Calculated properties

Calculations on BaLaCuSeS2 [Cmcm] with r²SCAN + spin-orbit coupling yield a Seebeck coefficient at zero doping and 900 K with 1/τ(E) ∝ DOS(E) of -860 uV/K.
Calculations on YScN2 [R-3m] with HSE06 + spin-orbit coupling yield a Seebeck coefficient at zero doping and 600 K with 1/τ(E) ∝ DOS(E) of -434 uV/K and a Seebeck coefficient at zero doping and 900 K with 1/τ(E) ∝ DOS(E) of -346 uV/K.
With r²SCAN + spin-orbit coupling, we obtain for pyrite-type PbO2 (remark: The undoped crystal's own electrons and holes change the coefficient by 10 μV/K or more up to 10²¹ per cm³ at 300 K, up to 10²¹ at 600 K and up to 10²¹ at 900 K, and the second set's often at heavier doping and lower temperature too. Those values, of which some even have their sign reversed, hang on the overlap, and on giving electrons and holes the same relaxation time. r2SCAN can close a real gap. HSE06 gives these bands no gap) a Seebeck coefficient at zero doping and 300 K with 1/τ(E) ∝ DOS(E) of -47 uV/K, a Seebeck coefficient at zero doping and 600 K with 1/τ(E) ∝ DOS(E) of -60 uV/K and a Seebeck coefficient at zero doping and 900 K with 1/τ(E) ∝ DOS(E) of -66 uV/K.
Calculations on W3MoSe4S4 [P-6m2] with r²SCAN + spin-orbit coupling (remark: The undoped crystal's own electrons and holes change the coefficient by 10 μV/K or more up to 10¹⁹ per cm³ at 900 K, and the second set's often at heavier doping and lower temperature too. Those values hang on the gap, and on giving electrons and holes the same relaxation time. r2SCAN usually makes a gap too narrow. HSE06 gives these bands a gap of 0.95 eV) yield a Seebeck coefficient at zero doping and 600 K with 1/τ(E) ∝ DOS(E) of 51 uV/K.
Calculations on Ag2Ga2Se3S [C2] with r²SCAN + spin-orbit coupling (remark: The undoped crystal's own electrons and holes change the coefficient by 10 μV/K or more up to 10¹⁸ per cm³ at 900 K, and the second set's often at heavier doping and lower temperature too. Those values hang on the gap, and on giving electrons and holes the same relaxation time. r2SCAN usually makes a gap too narrow. HSE06 gives these bands a gap of 1.61 eV) yield a Seebeck coefficient at zero doping and 600 K with 1/τ(E) ∝ DOS(E) of -868 uV/K and a Seebeck coefficient at zero doping and 900 K with 1/τ(E) ∝ DOS(E) of -563 uV/K.
Calculations on Ba2VN3 [Cmce] with r²SCAN + spin-orbit coupling yield a Seebeck coefficient at zero doping and 900 K with 1/τ(E) ∝ DOS(E) of -823 uV/K.
With HSE06 + spin-orbit coupling, we obtain for Cs2Te2 [Pbam] a Seebeck coefficient at zero doping and 900 K with 1/τ(E) ∝ DOS(E) of 252 uV/K.
Calculations on CuNbF6 [Fm-3m] with HSE06 + spin-orbit coupling (remark: The electrons are so heavy that they may hop rather than move in bands, which the calculation assumes) yield a Seebeck coefficient at zero doping and 900 K with 1/τ(E) ∝ DOS(E) of 917 uV/K.